* perovskite CaNiH3: DFT (r2SCAN) formation energy relative to the convex hull 0.0 meV per atom, cohesive energy per atom 3.27 eV per atom, electronic density of states at the Fermi level N(E_F) 0.16 per eV per atom, bare linear specific-heat coefficient γ_b 1.90 mJ/(mol K²), crystal density 3.94 g/cm^3
* BiWO2 [R-3m]: r²SCAN+U formation energy relative to the convex hull 305 meV per atom, electronic density of states at the Fermi level N(E_F) 0.13 per eV per atom, bare linear specific-heat coefficient γ_b 1.16 mJ/(mol K²), crystal density 10.72 g/cm^3, density of states at the Fermi level with spin-orbit coupling 0.17 per eV per atom
* Sc2MgPd5 [Pbam]: DFT (r2SCAN) formation energy relative to the convex hull 0.0 meV per atom, cohesive energy per atom 4.67 eV per atom, electronic density of states at the Fermi level N(E_F) 0.23 per eV per atom, bare linear specific-heat coefficient γ_b 4.32 mJ/(mol K²), crystal density 8.35 g/cm^3
* ScPd5Al [P4/mmm]: DFT (r2SCAN) formation energy relative to the convex hull 73 meV per atom, cohesive energy per atom 4.80 eV per atom, electronic density of states at the Fermi level N(E_F) 0.34 per eV per atom, bare linear specific-heat coefficient γ_b 5.60 mJ/(mol K²), crystal density 9.00 g/cm^3
* Ag4AuGa [Amm2]: DFT (r2SCAN) formation energy relative to the convex hull 55 meV per atom, cohesive energy per atom 2.98 eV per atom, electronic density of states at the Fermi level N(E_F) 0.24 per eV per atom, bare linear specific-heat coefficient γ_b 3.48 mJ/(mol K²), crystal density 11.3 g/cm^3, E_form (SOC) -0.023 eV per atom
* CaIn2Sn2 [Cmcm]: DFT (r2SCAN) formation energy relative to the convex hull 101 meV per atom, cohesive energy per atom 2.94 eV per atom, electronic density of states at the Fermi level N(E_F) 0.54 per eV per atom, bare linear specific-heat coefficient γ_b 6.30 mJ/(mol K²), crystal density 6.35 g/cm^3, E_form (SOC) -0.256 eV per atom
* CrFe2Rh5 [Pbam]: DFT (r2SCAN) formation energy relative to the convex hull 55 meV per atom, cohesive energy per atom 5.14 eV per atom, electronic density of states at the Fermi level N(E_F) 0.88 per eV per atom, bare linear specific-heat coefficient γ_b 16.56 mJ/(mol K²), crystal density 10.48 g/cm^3
* Ni5Zn [C2/m]: DFT (r2SCAN) formation energy relative to the convex hull 28 meV per atom, cohesive energy per atom 4.18 eV per atom, electronic density of states at the Fermi level N(E_F) 0.95 per eV per atom, bare linear specific-heat coefficient γ_b 13.50 mJ/(mol K²), crystal density 9.15 g/cm^3
* Mo2GaC [C2/m]: DFT (r2SCAN) formation energy relative to the convex hull 88 meV per atom, cohesive energy per atom 5.51 eV per atom, electronic density of states at the Fermi level N(E_F) 0.52 per eV per atom, bare linear specific-heat coefficient γ_b 4.88 mJ/(mol K²), crystal density 8.54 g/cm^3; vs measured: Mo2GaC (P63/mmc): density = 8.79 g/cm³ (theoretical density from lattice parameters)
* Rh2ZnSn2 [P4/mbm]: DFT (r2SCAN) formation energy relative to the convex hull 112 meV per atom, cohesive energy per atom 4.13 eV per atom, electronic density of states at the Fermi level N(E_F) 0.26 per eV per atom, bare linear specific-heat coefficient γ_b 3.10 mJ/(mol K²), crystal density 9.70 g/cm^3, E_form (SOC) -0.348 eV per atom
* Ba2Cu3AuSb4 [P-4m2]: DFT (r2SCAN) formation energy relative to the convex hull 31 meV per atom, cohesive energy per atom 3.51 eV per atom, electronic density of states at the Fermi level N(E_F) 0.34 per eV per atom, bare linear specific-heat coefficient γ_b 8.1 mJ/(mol K²), crystal density 7.82 g/cm^3, E_form (SOC) -0.571 eV per atom
* Cu3ZrS4 [Amm2]: DFT (r2SCAN) formation energy relative to the convex hull 35 meV per atom, cohesive energy per atom 4.46 eV per atom, electronic density of states at the Fermi level N(E_F) 0.52 per eV per atom, bare linear specific-heat coefficient γ_b 9.68 mJ/(mol K²), crystal density 4.72 g/cm^3
* Rb2AlU3O12 [R-3m]: DFT (r2SCAN) formation energy relative to the convex hull 94 meV per atom, cohesive energy per atom 6.05 eV per atom, electronic density of states at the Fermi level N(E_F) 0.48 per eV per atom, bare linear specific-heat coefficient γ_b 20.3 mJ/(mol K²), crystal density 5.95 g/cm^3, E_form (SOC) -3.018 eV per atom
* LaPd4Ga2Al [R-3m]: DFT (r2SCAN) formation energy relative to the convex hull 61 meV per atom, cohesive energy per atom 4.50 eV per atom, electronic density of states at the Fermi level N(E_F) 0.50 per eV per atom, bare linear specific-heat coefficient γ_b 9.44 mJ/(mol K²), crystal density 8.59 g/cm^3
* BaNiSn2 [Cmcm]: DFT (r2SCAN) formation energy relative to the convex hull 31 meV per atom, cohesive energy per atom 3.82 eV per atom, electronic density of states at the Fermi level N(E_F) 0.58 per eV per atom, bare linear specific-heat coefficient γ_b 5.52 mJ/(mol K²), crystal density 6.86 g/cm^3, E_form (SOC) -0.516 eV per atom
* Ag2HgGeTeSe3 [Cm]: r²SCAN+rVV10 formation energy relative to the convex hull 30 meV per atom, cohesive energy per atom 2.90 eV per atom, electronic density of states at the Fermi level N(E_F) 0.005 per eV per atom, bare linear specific-heat coefficient γ_b 0.096 mJ/(mol K²), crystal density 6.53 g/cm^3, E_form (SOC) -0.183 eV per atom